First-principles data

| Formula | Space group | Functional | Heat capacity at constant pressure at 300 K by r2SCAN [J/(mol K)] | expt. |
|---|---|---|---|---|
| LaPd3S4 | #223 | r2SCAN, quasi-harmonic to first order, at constant pressure, with the electrons' part, if any | 186.4 | - |
| alpha-lead fluoride (PbF2) | - | r2SCAN, quasi-harmonic to first order, at constant pressure, with the electrons' part, if any | 72.0 | heat capacity = 72.3 J/(mol K) (orthorhombic) |
| ZrBeSi | I41md | r2SCAN, quasi-harmonic to first order, at constant pressure, with the electrons' part, if any | 58.8 | - |
| α-Ta2C | P-3m1 | r2SCAN, quasi-harmonic to first order, at constant pressure | 60.3 | heat capacity = 60.95 J/(mol K) (298.15 K) |
| YAl2C2 | #164 | r2SCAN, quasi-harmonic to first order, at constant pressure, with the electrons' part, if any | 94.0 | - |
| half-Heusler HfIrSb | - | r2SCAN, quasi-harmonic to first order, at constant pressure | 72.3 | - |
| TiVRe2 | Fm-3m | r2SCAN, quasi-harmonic to first order, at constant pressure | 92.8 | - |
| KW2O6 | #225 | r2SCAN, quasi-harmonic to first order, at constant pressure, with the electrons' part, if any | 172.8 | - |
| TaNiB2 | #62 | r2SCAN, quasi-harmonic to first order, at constant pressure, with the electrons' part, if any | 74.0 | - |
| BaLa2ZnO5 | #140 | r2SCAN, quasi-harmonic to first order, at constant pressure, with the electrons' part, if any | 200.7 | - |
| SrBiO2I | Cmcm | r2SCAN, quasi-harmonic to first order, at constant pressure | 113.0 | - |
| Cu2BeSiS4 | #121 | r2SCAN, quasi-harmonic to first order, at constant pressure, with the electrons' part, if any | 169.6 | - |
| Ni2Si3P5 | #44 | r2SCAN, quasi-harmonic to first order, at constant pressure, with the electrons' part, if any | 210 | - |
| Ho2CrO6 | I41/acd | r2SCAN, quasi-harmonic to first order, at constant pressure, with the electrons' part, if any | 172.8 | - |
| CoNiBeSi | #131 | r2SCAN, quasi-harmonic to first order, at constant pressure, with the electrons' part, if any | 85.2 | - |
| Na24BeTe7F12 | P3m1 | r2SCAN, quasi-harmonic to first order, at constant pressure, with the electrons' part, if any | 1056 | - |